trigonal Zn2SeTe in P3m1, No. 156 / r2SCAN / unit cell volume 101.8 Å³ / number of atoms in the cell 4
monoclinic Hf2Pt2ZnHg in C2/m, No. 12 / HSE06 / volume of the conventional unit cell 215.8 Å³ / number of atoms in the cell 12